Computed values

Crystal, Space group, Theory, Result
ZnNiY2, P2_1/m, DFT (r2SCAN), superconducting gap Δ 0.19 meV; spread in the pairing gap Δ 49 %; London penetration depth λL 81 nm; coherence length 210 nm; renormalized Sommerfeld coefficient γ0(1 + λep) 13 mJ/(K² mol of formula units); density of states at the Fermi level for both spins 0.88 per eV per atom
Rh2SrP2, I4/mmm, DFT (r2SCAN), superconducting gap Δ 0.35 meV; spread in the pairing gap Δ 71 %; London penetration depth λL 57 nm; coherence length 180 nm; renormalized Sommerfeld coefficient γ0(1 + λep) 10 mJ/(K² mol of formula units); density of states at the Fermi level for both spins 0.56 per eV per atom
Pd2Zr4N, Fd-3m, DFT (r2SCAN), superconducting gap Δ 0.18 meV; spread in the pairing gap Δ 24 %; London penetration depth λL 120 nm; coherence length 160 nm; renormalized Sommerfeld coefficient γ0(1 + λep) 16 mJ/(K² mol of formula units); density of states at the Fermi level for both spins 0.63 per eV per atom
CuPd3Sr2Ge4, P-4m2, DFT (r2SCAN), superconducting gap Δ 0.38 meV; spread in the pairing gap Δ 37 %; London penetration depth λL 52 nm; coherence length 200 nm; renormalized Sommerfeld coefficient γ0(1 + λep) 20 mJ/(K² mol of formula units); density of states at the Fermi level for both spins 0.50 per eV per atom
WTa3, Immm, DFT (r2SCAN), superconducting gap Δ 0.23 meV; spread in the pairing gap Δ 53 %; London penetration depth λL 36 nm; coherence length 360 nm; renormalized Sommerfeld coefficient γ0(1 + λep) 12 mJ/(K² mol of formula units); density of states at the Fermi level for both spins 0.85 per eV per atom
CsCl-type ZnAg, -, DFT (r2SCAN), superconducting gap Δ 0.022 meV; London penetration depth λL 24 nm; coherence length 10000 nm; renormalized Sommerfeld coefficient γ0(1 + λep) 1.5 mJ/(K² mol of formula units); density of states at the Fermi level for both spins 0.23 per eV per atom; intraband plasma frequency Ωp 9.7 eV
V3Ta2Si, P6_3/mmc, PBEsol with spin–orbit coupling, superconducting gap Δ 1.2 meV; spread in the pairing gap Δ 39 %; London penetration depth λL 77 nm; coherence length 27 nm; renormalized Sommerfeld coefficient γ0(1 + λep) 22 mJ/(K² mol of formula units); density of states at the Fermi level for both spins 0.88 per eV per atom
Zr2N, I4_1/amd, DFT (r2SCAN), superconducting gap Δ 0.18 meV; spread in the pairing gap Δ 48 %; London penetration depth λL 74 nm; coherence length 300 nm; renormalized Sommerfeld coefficient γ0(1 + λep) 4.8 mJ/(K² mol of formula units); density of states at the Fermi level for both spins 0.45 per eV per atom
Al16Pd7Ti6, Fm-3m, DFT (r2SCAN), superconducting gap Δ 0.42 meV; spread in the pairing gap Δ 67 %; London penetration depth λL 95 nm; coherence length 120 nm; renormalized Sommerfeld coefficient γ0(1 + λep) 33 mJ/(K² mol of formula units); density of states at the Fermi level for both spins 0.29 per eV per atom
Nb5Sb4, I4/m, DFT (r2SCAN), superconducting gap Δ 0.020 meV; London penetration depth λL 83 nm; coherence length 2700 nm; renormalized Sommerfeld coefficient γ0(1 + λep) 15 mJ/(K² mol of formula units); density of states at the Fermi level for both spins 0.51 per eV per atom; intraband plasma frequency Ωp 2.8 eV
yttrium platinum borocarbide, I4/mmm, DFT (r2SCAN), superconducting gap Δ 3.4 meV; spread in the pairing gap Δ 52 %; London penetration depth λL 57 nm; coherence length 16 nm; renormalized Sommerfeld coefficient γ0(1 + λep) 13 mJ/(K² mol of formula units); density of states at the Fermi level for both spins 0.39 per eV per atom
CaLaCuSi3, Fmmm, DFT (r2SCAN), superconducting gap Δ 0.069 meV; London penetration depth λL 74 nm; coherence length 970 nm; renormalized Sommerfeld coefficient γ0(1 + λep) 7.9 mJ/(K² mol of formula units); density of states at the Fermi level for both spins 0.40 per eV per atom; intraband plasma frequency Ωp 3.2 eV